Q: What does r2SCAN+rVV10 give for zinc-blende MgSe?
A: The average Bader charge of Mg is 1.65 e and the average Bader charge of Se is -1.65 e.

Q: What does HSE06 give for orthorhombic cesium magnesium mercury telluride (Cs2MgHg2Te4) (I222, No. 23)?
A: The theoretical VBM–CBM gap is 2.00 eV.

Task: estimate the r2SCAN + SOC result for trigonal Mo1 Se2 Te2 W1 (P3m1, No. 156).
Answer: spin-splitting energy ΔE (CB) 18 meV

Task: estimate the r2SCAN+rVV10 result for triclinic Se5 Si1 V2 (P-1, No. 2).
Answer: formation energy -0.78 eV per atom

Task: estimate the r2SCAN+rVV10 result for a Cu2O(111)/RbSmO2(0001) stack.
Answer: work of separation 0.343 J/m², shortest film–substrate distance 2.93 angstrom and interface dipole 2.49 eV

Q: What does r2SCAN+rVV10 give for tetragonal rubidium lithium selenide (RbLiSe) (P4/nmm, No. 129)?
A: The average phonon frequency of the Rb atoms is 79 cm-1, the average phonon frequency of the Li atoms is 300 cm-1 and the average phonon frequency of the Se atoms is 109 cm-1.

Q: What does r2SCAN+rVV10 give for monoclinic zinc manganese telluride (Zn4MnTe5) (Cm, No. 8) (remark: without LO-TO splitting)?
A: The highest phonon wavenumber at q = 0 (without LO–TO splitting) is 207 cm-1.

Q: What does r2SCAN give for TiTc3 (Fm-3m)?
A: The shear modulus of elasticity is 124 GPa and the elastic modulus (E) is 323 GPa.

Task: estimate the r2SCAN+rVV10 result for 2H epsilon-GaSe (temperature: 300 K).
Answer: lattice contribution to the thermal conductivity along a within one grain of size 100 nm 12 W m⁻¹ K⁻¹, grain-interior phonon thermal conductivity parallel to b at 100 nm grain size 12 W m⁻¹ K⁻¹ and intragranular κ_lat along the c axis (grain size 100 nm) 0.73 W m⁻¹ K⁻¹

Experimentally, unstrained SrHfO3 (cubic perovskite, Pm-3m) has a band gap of 6.1 eV.
Task: estimate the r2SCAN0 result for tetragonal SrHfO3 (+1.5% [110] uniaxial strain).
Answer: theoretical VBM–CBM gap 6.71 eV

Q: What does r2SCAN give for tetragonal As1 Ca1 Co2 Ge1 (I4mm, No. 107)?
A: The DOS at the Fermi level is 0.48 per eV per atom.

Q: What does HSE06 give for rhombohedral rubidium iridium sulfide (RbIrS2) (R3m, No. 160)?
A: The theoretical VBM–CBM gap is 2.32 eV.

Task: estimate the SOGGA result for orthorhombic Ir-Ni-Cu-Ag compound IrNi5CuAg (Immm, No. 71).
Answer: electronic DOS in a window of about ±0.2 eV centered on the Fermi energy 1.506 states/eV per atom, electron spin polarization in an energy window around EF -28.50 % and maximum local spin moment 0.244 Bohr magnetons

Task: estimate the r2SCAN+U result for orthorhombic lanthanum molybdenum oxide (La3MoO7) (Cmcm, No. 63).
Answer: n(O 2p) per atom summed over filled states 4.8 and centre of gravity of the occupied O 2p states with respect to the top of the valence band -3.09 eV

Task: estimate the r2SCAN result for tetragonal lithium niobium oxide (LiNb8O10) (I41/amd, No. 141).
Answer: electric field gradient Vzz at Li 0.05 ×10²¹ V/m², EFG asymmetry parameter η at the Li site 0.00, magnitude of e²qQ/h at the Li site 0.049 MHz and highest Li NQR frequency 0.024 MHz

Q: What does r2SCAN give for rhombohedral F3 O3 Rb3 Te1 (R3, No. 146)?
A: The ⟨V_Bader⟩(Rb) is 26.4 Å³, the ⟨V_Bader⟩(Te) is 9.0 Å³, the ⟨V_Bader⟩(O) is 18.6 Å³ and the ⟨V_Bader⟩(F) is 15.5 Å³.

Q: What does PET-OMat-S (machine-learned potential) give for orthorhombic Pt1 S2 Se2 Sn1 (Imm2, No. 44) (remark: without LO-TO splitting)?
A: The highest phonon wavenumber at q = 0 (without LO–TO splitting) is 304 cm-1.

Q: What does r2SCAN with HSE06 band edges give for a P-site vacancy in Na3As-type Li3P (in the growth regime where the defect forms most readily) (remark: further charges may be stable)?
A: The formation energy at the VBM for charge state +3 is -0.75 eV, the formation energy at the VBM for charge state +2 is -1.13 eV, the formation energy at the VBM for charge state +1 is -0.65 eV and the formation energy at the VBM for charge state 0 is 0.61 eV.

Q: What does r2SCAN + SOC give for rhombohedral B9 Mg1 N1 (R-3m, No. 166)?
A: The intrinsic electrical conductivity divided by the relaxation time at 900 K is 0.00010 ×10¹⁸ per Ω m s.

Q: What does r2SCAN give for Sr2AuZn4Al3 (P-4m2)?
A: The second-order elastic constant C11 is 103 GPa, the second-order elastic constant C12 is 17.9 GPa, the second-order elastic constant C13 is 55.2 GPa, the second-order elastic constant C33 is 89.2 GPa, the second-order elastic constant C44 is 23.5 GPa and the second-order elastic constant C66 is 22.1 GPa.

Task: estimate the HSE06 result for FeSn2 (I4/mcm) (remark: not the ground state).
Answer: theoretical VBM–CBM gap 0.00 eV

Task: estimate the r2SCAN result for monoclinic V-Ru-Rh compound VRu2Rh8 (C2/m, No. 12).
Answer: real part of the relative permittivity at 633 nm -33 and Im(ε) at 633 nm 44

Task: estimate the HSE06 result for C38H38O2 (P-1).
Answer: theoretical VBM–CBM gap 1.94 eV

Q: What does r2SCAN+rVV10 give for monoclinic C8H11FeO5 (P21/m, No. 11)?
A: The energy above the convex hull is 104 meV per atom, the cohesive energy of the solid is 4.83 eV per atom and the mass density is 1.87 g/cm3.

Q: What does PBEsol give for cubic cesium titanium bromide (Cs2TiBr6) (Fm-3m, No. 225) (with the lattice vectors of Cs2ZrBr6)?
A: The lowest ω_opt(Γ) (< 0 if imaginary) is 30.79 cm-1, the direction-averaged optical dielectric constant is 3.852, the direction-averaged n(0) is 1.963 and the signed birefringence (nε − nω) is 0.000.

Task: estimate the r2SCAN result for a random alloy of Ni0.75Cu2.25Pt (Pm-3m).
Answer: E_mix 29.2 meV per atom, regular solution parameter Ω 0.208 eV per shared site, net spin moment ms 0.19 μB/atom, mass density 12.83 g/cm3 and volume in excess of the Vegard's law prediction 0.2 %

Q: What does r2SCAN+rVV10 give for orthorhombic strontium lanthanum selenide (Sr3LaSe4) (Cmmm, No. 65) (remark: metallic, and in good metals electrons carry most of the heat)?
A: The Pugh's ductility index (B/G) is 1.62, the longitudinal sound velocity vL is 4.40 km s⁻¹, the transverse sound velocity is 2.56 km s⁻¹, the mean acoustic wave velocity is 2.84 km s⁻¹, the T_Debye is 273 K and the glass limit of κ_lat is 0.55 W m⁻¹ K⁻¹.

Task: estimate the r2SCAN result for ZnSeO4 (I-4).
Answer: conduction-band density-of-states effective mass 0.57 m_e, effective density of states in the conduction band at 300 K 1.1e+19 cm^-3, energy of the next conduction band above the lowest one 4.13 eV, valence-band hole effective mass 6.4 m_e, hole DOS effective mass 17 m_e and effective valence band density of states (300 K) 1.7e+21 cm^-3

Task: estimate the r2SCAN result for monoclinic Pd-Cu-Zn compound Pd2Cu2Zn3 (C2/m, No. 12).
Answer: absorptive part ε2 of the interband dielectric function averaged from 800 to 2500 nm 16

Task: estimate the r2SCAN result for the (100) face of cubic niobium vanadium oxide (NbV2O7) (Pa-3, No. 205) (outermost layer O, subsurface V).
Answer: workfunction 5.75 eV

Task: estimate the r2SCAN result for the (10-14) surface of ZrPt3Al2 (P63/mmc) (ending in Pt over Al and Pt).
Answer: workfunction 4.29 eV

Task: estimate the r2SCAN+rVV10 result for an In(101)/Ti2Se(010) stack.
Answer: work of separation 1.98 J/m², shortest film–substrate distance 2.87 angstrom and work function difference (In minus Ti2Se) 0.159 eV